formula & space group & case & functional & remark & result & measured \\
\hline
intermetallic Mg₂LaPt(010) surface & #63 & 10.3 Å thick & mBEEF & doubtful: it includes the strain energy of another functional's geometry & specific surface energy 0.83 J/m^2 & - \\
barium lead strontium oxide (Ba₂PbSrO₄) & #123 & - & r2SCAN+rVV10 & - & directionally averaged hole effective mass (harmonic mean) 0.217 m_0 & - \\
monoclinic ZrO₂ & #14 & Nb-Cl pair (Nb(Zr)–Cl(O)) & HSE & the host may rearrange around Cl_O(+3) & pair binding energy for Fermi level at the host's own trapped hole's level (positive = bound) -0.45 eV & - \\
a-Al₂O₃–SiO₂–ZrO₂ (35.1 mol% Al₂O₃, 50 mol% SiO₂, 14.9 mol% ZrO₂) & - & - & r2SCAN+rVV10 & a learned potential made the glass & mass density 3.112 g cm⁻³; modulus of elasticity 112.630 GPa; mean cation coordination number 4.521; mean nearest-neighbour bond distance 1.791 Å; per-atom formation energy -3.137 eV per atom & - \\
Hf2WTiO8 & Cmm2 & - & GGA-PBEsol & - & lowest ω_opt(Γ) (< 0 if imaginary) 88.56 cm⁻¹ & - \\
Ga₄Al₂N₄SbP & #8 & biaxial ε∥ = +1.5%, (100) plane & PET-OMat-S (machine-learned potential) & - & strain energy per atom 5.623 meV per atom; direction-averaged in-plane stress σip (positive for tension) 3.733 GPa & - \\
intermetallic La₃RhIn₃Sn₂ & #189 & - & PBEsol + spin-orbit coupling & - & resistivity temperature coefficient α at 300 K 0.35 % per K; electrical resistivity at 77 K 8.6 uOhm cm; resistivity of a 8 nm nanowire along the most favorable of the three axes at 300 K 58 uOhm cm; current-weighted average electron MFP ⟨ℓ⟩ at 300 K 8.9 nm; Drude relaxation time at 300 K 19 fs; Wiedemann–Franz electronic thermal conductivity at 300 K 16 W m⁻¹ K⁻¹ & - \\
Hf3Fe2Ni & P4/mmm & +3% uniaxial strain along [100], other dimensions held & MACE-MPA-0 (machine-learned potential) & - & lowest ω_opt(Γ) (< 0 if imaginary) 53.65 cm⁻¹ & - \\
HgZn₄SeTe₄ & #8 & at p = 4.5 GPa & CAM-B3LYP & - & calculated Eg^dir 4.519 eV & - \\
CsRb2PdF5 & P4/mbm & holes & HSE06 + spin-orbit coupling & The holes are so heavy that they may hop rather than move in bands, which the calculation assumes & 300 K Seebeck coefficient when doped to 1e+18 carriers per cubic centimeter 797 μV K⁻¹; 300 K Seebeck coefficient when doped to 1e+19 carriers per cubic centimeter 598 μV K⁻¹; 300 K Seebeck coefficient when doped to 1e+20 carriers per cubic centimeter 400 μV K⁻¹; 300 K Seebeck coefficient when doped to 1e+21 carriers per cubic centimeter 202 μV K⁻¹ & - \\
Ag6CrF12 & R-3 & - & r²SCAN & without LO-TO splitting & top zone-centre optical mode 513 cm⁻¹ & - \\
Ca3Ta2O8 & C2/c & electrons & r2SCAN + spin-orbit coupling & The electrons are so heavy that they may hop rather than move in bands, which the calculation assumes & 600 K Seebeck coefficient when doped to 1e+18 carriers per cubic centimeter -802 μV K⁻¹; 600 K Seebeck coefficient when doped to 1e+19 carriers per cubic centimeter -604 μV K⁻¹; 600 K Seebeck coefficient when doped to 1e+20 carriers per cubic centimeter -406 μV K⁻¹; 600 K Seebeck coefficient when doped to 1e+21 carriers per cubic centimeter -209 μV K⁻¹ & - \\
BiOF & Pbcm & - & r²SCAN & - & G 30.6 GPa; modulus of elasticity 78.5 GPa; Poisson ratio 0.28; ρ 9.16 g cm⁻³; modulus of hydrostatic compression 60.1 GPa; universal anisotropy index A^U 1.2 & BiOF (zavaritskite, P4/nmm): density = 9 g/cm³ (measured specific gravity) \\
ordered CdTe₀.₅S₀.₅ & #160 & - & r2SCAN+rVV10 & - & ab-plane hole mass 0.42 m_0; c-axis hole mass mh,c 3.6 m_0 & - \\
cesium rubidium protactinium bromide (CsRbPaBr₆) & #163 & - & r2SCAN+rVV10 & - & magnetization M 0.11 μB/atom & - \\
sodium cobalt rhodium fluoride (NaCoRhF₆) & #149 & - & r2SCAN+U & - & EFG Vzz (Na) -0.13 ×10²¹ V/m²; ηQ(Na) 0.00; modulus of the sodium nuclear quadrupole coupling e²Qq/h 0.326 MHz; highest ν_NQR(Na) 0.163 MHz; EFG Vzz (Co) 9.73 ×10²¹ V/m²; ηQ(Co) 0.00 & - \\
intermetallic Y₃CoRu₂ & #123 & - & r2SCAN + spin-orbit coupling & - & orbital contribution to the Co magnetic moment with spins oriented along the c axis 0.049 μB; orbital magnetic moment of cobalt with spins along the a axis 0.051 μB; orbital magnetic moment of ruthenium with spins along the a axis 0.001 μB & - \\
molybdenum aluminum phosphide (MoAlP) & #107 & - & r²SCAN & - & minimum molybdenum–phosphorus bond distance d_min 2.52 Å; minimum molybdenum–aluminum bond distance d_min 2.60 Å & - \\
intermetallic HfTaMo₆ & #38 & - & r²SCAN & - & elastic stiffness C44 70.4 GPa; elastic stiffness C55 133 GPa; elastic stiffness C66 75.5 GPa & - \\
palladium copper antimonide (Pd₄CuSb₂) & #123 & - & r²SCAN & - & D(EF) 0.45 per eV per atom & - \\
amorphous Al67Li20Ti13 oxide & - & - & r2SCAN+rVV10 & a learned potential made the glass & ⟨Z*⟩ of Al 2.79 e; ⟨Z*⟩ of Li 1.09 e; ⟨Z*⟩ of O -1.91 e; ⟨Z*⟩ of Ti 4.03 e & - \\
CuWO4 & P-1 & (221) surface, ending in half a plane of O over half a plane of O and CuO & r²SCAN & - & specific surface energy 0.44 J/m^2 & - \\
Mo₃Zr/a-Al₂O₃ & - & - & r²SCAN & a learned potential made the glass; this method failed a lab check: effective work function on HfO₂ & effective metal work function 3.69 eV & - \\
Ga4SnS7 & Pc & electrons & r2SCAN + spin-orbit coupling & - & peak relaxation-time-normalized power factor at 300 K with S at least 100 μV K⁻¹ in absolute value 4.4 ×10¹⁰ W/(m K² s) & - \\
Mg₂TeO₅ & #15 & at a temperature of 600 K & r²SCAN & - & lattice heat conductivity 5.1 W m⁻¹ K⁻¹; isotopically pure κph 5.1 W m⁻¹ K⁻¹; κph with boundary scattering for 100 nm grains 4.1 W m⁻¹ K⁻¹; phononic thermal diffusivity 1.5 mm²/s; constant-volume heat capacity 3.40 MJ/(m³ K); heat-capacity-weighted anharmonic phonon linewidth as a percentage of frequency 3.3 & - \\
Ba4OF6 & P63mc & - & HSE & - & calculated minimum vertical gap between the valence and conduction bands 5.35 eV; calculated Eg (with SOC) 5.25 eV & - \\
eldfellite (NaFe(SO₄)₂) & - & - & HSE & - & calculated minimum vertical gap between the valence and conduction bands 3.50 eV & - \\
intermetallic WMn₂Pt₅ & #65 & - & r²SCAN & - & site magnetic moment (max.) 3.81 μB; magnetization 0.67 T; magnitude of the spin polarisation of the Fermi-level density of states 25 %; ferromagnetic stabilization energy relative to the lowest competing magnetic order 59 meV per magnetic atom & - \\
intermetallic RhPd₃ & #139 & - & r²SCAN & - & magnetization 0.51 T; spin polarisation at the Fermi level -44 % & - \\
Co2PdTe6 & P-31m & - & r2SCAN+rVV10 & - & EFG Vzz (Co) 2.02 ×10²¹ V/m²; ηQ(Co) 0.00; modulus of the cobalt nuclear quadrupole coupling e²Qq/h 20.5 MHz; highest ν_NQR(Co) 4.39 MHz; EFG Vzz (Pd) 1.22 ×10²¹ V/m²; ηQ(Pd) 0.00 & - \\
Cs2Sr2NpS6 & C2/m & - & r2SCAN+rVV10 shifted to the HSE06 gap & - & calculated offset of the absorption onset above the band gap 0.15 eV; optical absorption edge at 10 μm⁻¹ (direct transitions only) 2.10 eV; α_dir(589 nm) 11 per μm; ideal solar cell efficiency for a 0.5 μm thick absorber with direct absorption only 22.9 % & - \\
VTi₂SiC₄ & #156 & -1.5% [112̄0] uniaxial strain & r²SCAN & - & average transverse strain 0.424 % & - \\